1. MgSb$_2$H$_4$F$_{16}$ (space group P-1): r2SCAN+rVV10 cell volume V (23 atoms) 262.7 Å³, volume per atom 11.42 Å³
2. YBiO$_4$ (space group P2/c): DFT-r2SCAN unit cell volume 157.9 Å³, number of atoms in the cell 12
3. HfZrIr$_6$B (space group F-43m): DFT-r2SCAN conventional cell volume 525.0 Å³, number of atoms in the cell 36
4. T′-lanthanum cuprate: DFT-r2SCAN unit cell volume 200.8 Å³, number of formula units Z 2
5. Pd$_4$In$_3$ (space group I4/mmm): DFT-PBEsol conventional cell volume (Z = 2) 241.6 Å³
6. CuAsTe (space group Pnma): DFT-r2SCAN volume of the unit cell (Z = 4) 296.9 Å³
7. TiVRuSn (space group F-43m): MACE-MPA-0 (machine-learned potential) conventional cell volume (Z = 4) 254.6 Å³
8. Mg$_2$Ge$_2$N$_3$Cl$_3$ (space group R3): DFT-PBEsol unit cell volume (hexagonal axes) 451.7 Å³, number of formula units Z 3
9. wurtzite AlN (space group P63mc): PBE+D3 volume of the unit cell 42.19 Å³, number of formula units Z 2
10. Ti$_3$Te$_4$ (space group C2/m): MACE-MPA-0 (machine-learned potential) unit cell volume (14 atoms) 343.6 Å³, volume per atom 24.55 Å³
11. SrNi2Sb2 (space group I4/mmm): DFT-r2SCAN volume of the unit cell (10 atoms) 212.7 Å³
12. YIrPdIn (space group F-43m): DFT-r2SCAN volume of the unit cell 299.4 Å³, number of formula units Z 4
13. Hf$_2$NbCN$_2$ (space group I4/mmm): r2SCAN-L unit cell volume (12 atoms) 138.6 Å³
14. Cl2InP2V (space group Pm): rev-vdW-DF2 volume of the conventional unit cell (6 atoms) 125.8 Å³
15. ordered K$_{0.25}$Rb$_{0.75}$AgSe (space group I4mm): DFT-r2SCAN cell volume 666.9 Å³, number of atoms in the cell 24
16. CdZn3Te4 (space group P-4m2): DFT-r2SCAN conventional cell volume 241.2 Å³, number of atoms in the cell 8